compound	symmetry	functional	result
La2SnTe	I41/amd	HSE06	unit cell volume (Z = 4) 557.3 Å³; volume per atom 34.83 Å³
CsNO$_3$	R3m	HSE06	unit cell volume (hexagonal axes) 326.1 Å³; number of atoms in the cell 15
LiIrIn2	Fm-3m	r2SCAN	unit cell volume 272.0 Å³; number of formula units Z 4
Mo$_9$P	P4/m	PBE	unit cell volume 153.3 Å³; number of formula units Z 1; volume per atom 15.33 Å³